{"formula": "Au6GaSi", "sg": "P-1", "xc": "r2SCAN", "electrons per atom (filled shells, Si 3p)": 2.8, "band centre from the Fermi level (filled shells, Si 3p) [eV]": -4.73}
{"formula": "Tl2GaCrF6", "sg": "Pmmn", "xc": "r2SCAN+U", "electrons per atom (filled shells, Ga 4p)": 0.7, "band centre from the valence band top (filled shells, Ga 4p) [eV]": -4.04, "electrons per atom (filled shells, Cr 3d)": 3.9, "band centre from the valence band top (filled shells, Cr 3d) [eV]": -2.65, "electrons per atom (filled shells, F 2p)": 5.6, "band centre from the valence band top (filled shells, F 2p) [eV]": -4.38}
{"formula": "Mg2RhPt9", "sg": "P4/mmm", "xc": "r2SCAN", "electrons per atom (filled shells, Rh 4d)": 8.2, "band centre from the Fermi level (filled shells, Rh 4d) [eV]": -2.77, "electrons per atom (filled shells, Pt 5d)": 9.0, "band centre from the Fermi level (filled shells, Pt 5d) [eV]": -3.44}
{"formula": "HfTiIrPd", "sg": "F-43m", "xc": "r2SCAN", "electrons per atom (filled shells, Pd 4d)": 9.2, "band centre from the Fermi level (filled shells, Pd 4d) [eV]": -4.09}
{"formula": "Sc6As2PTe3", "sg": "C2/m", "xc": "r2SCAN", "electrons per atom (filled shells, P 3p)": 4.1, "band centre from the Fermi level (filled shells, P 3p) [eV]": -3.60, "electrons per atom (filled shells, Te 5s)": 1.7, "band centre from the Fermi level (filled shells, Te 5s) [eV]": -12.31, "electrons per atom (filled shells, Te 5p)": 4.7, "band centre from the Fermi level (filled shells, Te 5p) [eV]": -3.93}
{"formula": "Ca2TiIr4Ge3", "sg": "P-4m2", "xc": "r2SCAN", "electrons per atom (filled shells, Ge 4p)": 3.1, "band centre from the Fermi level (filled shells, Ge 4p) [eV]": -4.12}
{"formula": "Ba4FeRh2O9", "sg": "P321", "xc": "r2SCAN+U", "electrons per atom (filled shells, Ba 5p)": 5.9, "band centre from the valence band top (filled shells, Ba 5p) [eV]": -11.76, "electrons per atom (filled shells, Fe 3d)": 5.7, "band centre from the valence band top (filled shells, Fe 3d) [eV]": -6.09, "electrons per atom (filled shells, Rh 4d)": 7.1, "band centre from the valence band top (filled shells, Rh 4d) [eV]": -2.99}
{"formula": "Tl2NpBr2Cl4", "sg": "C2/m", "xc": "r2SCAN+U", "electrons per atom (filled shells, Br 4p)": 5.3, "band centre from the valence band top (filled shells, Br 4p) [eV]": -1.21, "electrons per atom (filled shells, Cl 3p)": 5.3, "band centre from the valence band top (filled shells, Cl 3p) [eV]": -1.90}
{"formula": "scheelite-type LiScF4", "xc": "r2SCAN", "electrons per atom (filled shells, Sc 3d)": 1.0, "band centre from the valence band top (filled shells, Sc 3d) [eV]": -2.29, "electrons per atom (filled shells, F 2p)": 5.6, "band centre from the valence band top (filled shells, F 2p) [eV]": -1.49}
{"formula": "CsRb4NaBi2", "sg": "P-6m2", "xc": "r2SCAN+rVV10", "electrons per atom (filled shells, Bi 6p)": 4.6, "band centre from the Fermi level (filled shells, Bi 6p) [eV]": -0.71}
{"formula": "Zr3CBi", "sg": "Cmcm", "xc": "r2SCAN", "electrons per atom (filled shells, Bi 6p)": 3.6, "band centre from the Fermi level (filled shells, Bi 6p) [eV]": -3.56}
{"formula": "AgMnSnTe3", "sg": "P21/m", "xc": "r2SCAN+rVV10", "electrons per atom (filled shells, Sn 5p)": 1.9, "electrons per atom (filled shells, Te 5s)": 1.8, "band centre from the Fermi level (filled shells, Te 5s) [eV]": -11.30, "electrons per atom (filled shells, Te 5p)": 4.5, "band centre from the Fermi level (filled shells, Te 5p) [eV]": -2.74}
{"formula": "LaYCo2", "sg": "Pmc21", "xc": "r2SCAN", "electrons per atom (filled shells, La 5d)": 2.4, "band centre from the Fermi level (filled shells, La 5d) [eV]": -1.79, "electrons per atom (filled shells, La 4f)": 0.2, "band centre from the Fermi level (filled shells, La 4f) [eV]": -1.36, "electrons per atom (filled shells, Y 4d)": 2.0, "band centre from the Fermi level (filled shells, Y 4d) [eV]": -1.79}
{"formula": "Mg3Ru2CuSn3", "sg": "P-62m", "xc": "r2SCAN", "electrons per atom (filled shells, Ru 4d)": 7.8, "band centre from the Fermi level (filled shells, Ru 4d) [eV]": -1.93, "electrons per atom (filled shells, Cu 3d)": 9.8, "band centre from the Fermi level (filled shells, Cu 3d) [eV]": -3.62, "electrons per atom (filled shells, Sn 5s)": 1.5, "band centre from the Fermi level (filled shells, Sn 5s) [eV]": -7.95}
{"formula": "MgHg2Cd2Se5", "sg": "I-4m2", "xc": "r2SCAN+rVV10", "electrons per atom (filled shells, Hg 5d)": 10, "band centre from the valence band top (filled shells, Hg 5d) [eV]": -6.40, "electrons per atom (filled shells, Cd 4d)": 10, "band centre from the valence band top (filled shells, Cd 4d) [eV]": -8.07, "electrons per atom (filled shells, Se 4p)": 5.1, "band centre from the valence band top (filled shells, Se 4p) [eV]": -2.23}
{"formula": "Pd2Au2Zn3", "sg": "C2/m", "xc": "r2SCAN", "electrons per atom (filled shells, Pd 4d)": 9.6, "band centre from the Fermi level (filled shells, Pd 4d) [eV]": -3.16, "electrons per atom (filled shells, Au 5d)": 9.8, "band centre from the Fermi level (filled shells, Au 5d) [eV]": -4.87, "electrons per atom (filled shells, Zn 3d)": 10, "band centre from the Fermi level (filled shells, Zn 3d) [eV]": -7.60}
{"formula": "GeAsSe", "sg": "C2/m", "xc": "r2SCAN+rVV10", "electrons per atom (filled shells, Ge 4s)": 1.4, "band centre from the valence band top (filled shells, Ge 4s) [eV]": -9.39, "electrons per atom (filled shells, Ge 4p)": 2.3, "electrons per atom (filled shells, As 4s)": 1.7, "band centre from the valence band top (filled shells, As 4s) [eV]": -10.49, "electrons per atom (filled shells, As 4p)": 3.3}
{"formula": "Sr2Mn3As2O2", "sg": "I4/mmm", "xc": "r2SCAN", "electrons per atom (filled shells, O 2p)": 5.3, "band centre from the Fermi level (filled shells, O 2p) [eV]": -4.84}
{"formula": "Sc2RhSn6", "sg": "Cmmm", "xc": "r2SCAN", "electrons per atom (filled shells, Sn 5p)": 2.7, "band centre from the Fermi level (filled shells, Sn 5p) [eV]": -3.20}
{"formula": "PdCr2S4", "sg": "Fd-3m", "xc": "r2SCAN", "electrons per atom (filled shells, Pd 4d)": 8.9, "band centre from the Fermi level (filled shells, Pd 4d) [eV]": -2.62, "electrons per atom (filled shells, Cr 3d)": 4.7, "band centre from the Fermi level (filled shells, Cr 3d) [eV]": -2.29, "electrons per atom (filled shells, S 3p)": 4.6, "band centre from the Fermi level (filled shells, S 3p) [eV]": -3.55}
{"formula": "YRuRhB2", "sg": "I-4m2", "xc": "r2SCAN", "electrons per atom (filled shells, B 2p)": 2.4, "band centre from the Fermi level (filled shells, B 2p) [eV]": -3.65}
{"formula": "Ba2Fe4CP3", "sg": "Amm2", "xc": "r2SCAN", "electrons per atom (filled shells, Ba 5p)": 6.0, "band centre from the Fermi level (filled shells, Ba 5p) [eV]": -14.09, "electrons per atom (filled shells, Fe 3d)": 6.8, "band centre from the Fermi level (filled shells, Fe 3d) [eV]": -2.85, "electrons per atom (filled shells, C 2p)": 3.6, "band centre from the Fermi level (filled shells, C 2p) [eV]": -3.87}
{"formula": "TaVW", "sg": "Imma", "xc": "r2SCAN", "electrons per atom (filled shells, Ta 5d)": 3.9, "band centre from the Fermi level (filled shells, Ta 5d) [eV]": -2.11, "electrons per atom (filled shells, V 3d)": 3.9, "band centre from the Fermi level (filled shells, V 3d) [eV]": -1.81, "electrons per atom (filled shells, W 5d)": 5.1, "band centre from the Fermi level (filled shells, W 5d) [eV]": -2.65}
{"formula": "La2Ni2Ag3", "sg": "C2/m", "xc": "r2SCAN", "electrons per atom (filled shells, Ag 4d)": 9.8, "band centre from the Fermi level (filled shells, Ag 4d) [eV]": -5.11}
{"formula": "FrUZrTe5", "sg": "Pmma", "xc": "r2SCAN+rVV10", "electrons per atom (filled shells, U 6d)": 2.5, "electrons per atom (filled shells, U 5f)": 3.0, "band centre from the Fermi level (filled shells, U 5f) [eV]": -0.63, "electrons per atom (filled shells, Zr 4d)": 3.0, "band centre from the Fermi level (filled shells, Zr 4d) [eV]": -2.53, "electrons per atom (filled shells, Te 5s)": 1.8}
{"formula": "CoRuIr", "sg": "Imm2", "xc": "r2SCAN", "electrons per atom (filled shells, Co 3d)": 7.7, "band centre from the Fermi level (filled shells, Co 3d) [eV]": -2.43, "electrons per atom (filled shells, Ru 4d)": 7.2, "band centre from the Fermi level (filled shells, Ru 4d) [eV]": -3.35, "electrons per atom (filled shells, Ir 5d)": 7.8, "band centre from the Fermi level (filled shells, Ir 5d) [eV]": -3.97}
{"formula": "MnFeNiSn", "sg": "F-43m", "xc": "r2SCAN", "electrons per atom (filled shells, Sn 5s)": 1.4, "band centre from the Fermi level (filled shells, Sn 5s) [eV]": -8.71, "electrons per atom (filled shells, Sn 5p)": 3.3, "band centre from the Fermi level (filled shells, Sn 5p) [eV]": -4.09}
{"formula": "TiSeS", "sg": "P21/m", "xc": "r2SCAN+rVV10", "electrons per atom (filled shells, Ti 3d)": 2.6, "band centre from the Fermi level (filled shells, Ti 3d) [eV]": -3.23, "electrons per atom (filled shells, Se 4p)": 4.5, "band centre from the Fermi level (filled shells, Se 4p) [eV]": -2.83, "electrons per atom (filled shells, S 3p)": 4.5, "band centre from the Fermi level (filled shells, S 3p) [eV]": -3.37}
{"formula": "Rb3NbPo4", "sg": "I-43m", "xc": "r2SCAN+rVV10", "electrons per atom (filled shells, Rb 4p)": 6.0, "band centre from the valence band top (filled shells, Rb 4p) [eV]": -11.22, "electrons per atom (filled shells, Nb 4d)": 4.0, "band centre from the valence band top (filled shells, Nb 4d) [eV]": -1.76, "electrons per atom (filled shells, Po 6p)": 4.7, "band centre from the valence band top (filled shells, Po 6p) [eV]": -1.35}
{"formula": "Sr2Pd7ZnP3", "sg": "I-4m2", "xc": "r2SCAN", "electrons per atom (filled shells, Pd 4d)": 9.4, "band centre from the Fermi level (filled shells, Pd 4d) [eV]": -3.11, "electrons per atom (filled shells, Zn 3d)": 10, "band centre from the Fermi level (filled shells, Zn 3d) [eV]": -7.00, "electrons per atom (filled shells, P 3p)": 3.9, "band centre from the Fermi level (filled shells, P 3p) [eV]": -3.68}
{"formula": "Lu2Fe3Si5", "sg": "P4/mnc", "xc": "r2SCAN", "electrons per atom (filled shells, Lu 5d)": 2.6, "band centre from the Fermi level (filled shells, Lu 5d) [eV]": -3.40, "electrons per atom (filled shells, Lu 4f)": 14, "band centre from the Fermi level (filled shells, Lu 4f) [eV]": -4.62, "electrons per atom (filled shells, Fe 3d)": 7.1, "band centre from the Fermi level (filled shells, Fe 3d) [eV]": -1.91}
{"formula": "YPt6In", "sg": "P4/mmm", "xc": "r2SCAN", "electrons per atom (filled shells, Y 4d)": 2.2, "band centre from the Fermi level (filled shells, Y 4d) [eV]": -3.28, "electrons per atom (filled shells, Pt 5d)": 9.0, "band centre from the Fermi level (filled shells, Pt 5d) [eV]": -3.06, "electrons per atom (filled shells, In 5s)": 1.2, "band centre from the Fermi level (filled shells, In 5s) [eV]": -6.21}